DFT results

Sr6Ta2O11 in P1 | r²SCAN shifted to the HSE06 gap | photon energy at which the direct absorption coefficient reaches 1 μm⁻¹ 5.64 eV | calculated optical absorption onset relative to Eg 0.41 eV | photon energy at which the direct absorption coefficient reaches 10 μm⁻¹ 6.03 eV | direct absorption coefficient at 589 nm 0.00 per μm | ideal solar cell efficiency for a 0.5 μm thick absorber with direct absorption only 0.0 %
Zn3BeS4 in #121 | r²SCAN shifted to the HSE06 gap | photon energy at which the direct absorption coefficient reaches 1 μm⁻¹ 4.04 eV | calculated optical absorption onset relative to Eg 0.04 eV | photon energy at which the direct absorption coefficient reaches 10 μm⁻¹ 4.98 eV | direct absorption coefficient at 589 nm 0.00 per μm | ideal solar cell efficiency for a 0.5 μm thick absorber with direct absorption only 0.0 %